DFT results

film of WSi2(001) [I4/mmm] on NbO2(101) [I41/a] by r2SCAN+rVV10 with HSE06 band edges (remark: this method failed a lab check: a barrier's change between two metals on one substrate) → electron barrier height 0.46 eV, hole barrier height 1.06 eV
tetragonal Hf5CoZn4 (#123) by r²SCAN → mean atoms-in-molecules (AIM) charge on Hf 1.13 e, mean atoms-in-molecules (AIM) charge on Co -1.32 e, mean atoms-in-molecules (AIM) charge on Zn -1.09 e
tetragonal Pd5Ag4 (#139) by GGA-PBEsol → bulk elastic modulus 163 GPa
SrNi (Cmcm) by r²SCAN → small-sphere absorption in water over the 400–700 nm range 18 μm²/μm³, small-sphere absorption in water over the 700–1350 nm range 7.7 μm²/μm³
Th2CuC2 (I4/mmm) by r²SCAN → ρλ along the worst axis 19.0 ×10⁻¹⁶ Ω m²
HgV4O10 (C2/m) by r2SCAN+U → N(EF) including spin-orbit coupling 0.08 per eV per atom
cubic PbSiO3 (#221) by GGA-PBEsol → lowest zone-center optical phonon frequency (negative if imaginary) 133.8 1/cm
KF(100) [Fm-3m] grown on MgIn2S4(100) [Fd-3m] by r2SCAN+rVV10 with HSE06 band edges → hole barrier from KF into MgIn2S4 -2.41 eV, electron barrier from MgIn2S4 into KF 3.26 eV
rhombohedral Al7PAs2Sb4 (#160), external pressure of 6 GPa by GW (G0W0@PBEsol) → calculated lowest direct bandgap 1.328 eV
monoclinic Ag2Au2In (#15) by r²SCAN → N(EF) including spin-orbit coupling 0.29 per eV per atom
hexagonal Ti6VBi2 (#189) by r²SCAN → Vzz(V) 4.16 ×10²¹ V/m², vanadium electric field gradient (EFG) asymmetry parameter 0.00, magnitude of e²qQ/h at the V site 5.23 MHz, highest NQR transition frequency for V 1.12 MHz, Vzz(Bi) 17.1 ×10²¹ V/m², bismuth electric field gradient (EFG) asymmetry parameter 0.00
brownmillerite Sr2In2O5 (#46), biaxial ε∥ = -0.8%, (100) plane by r²SCAN → ΔE vs. the undeformed cell 1.121 meV per atom, mean in-plane stress σ∥ (positive = tensile) -1.327 GPa